Simulation summary

- AgHI2 in I4/mcm: r²SCAN lowest optical phonon frequency at Γ (imaginary shown as negative) -51.20 cm-1, ⟨ε_∞⟩ 5.952, long-wavelength index of refraction (isotropic average) 2.440
- tetragonal ordered IrIn0.2Al0.8 in P4/mmm: PET-MAD-S 1.6 (machine-learned potential) lowest optical phonon frequency at Γ (imaginary shown as negative) 52.19 cm-1